[DFT (r2SCAN)] antiperovskite Ni3ZnN: unscreened plasma energy of free electrons = 3.73 eV, lowest plasmon = 13.65 eV, sunlight absorbed by an opaque piece = 52 %, daylight through a 10 nm film = 42 %, mean interband ε2 from 800 to 2500 nm = 18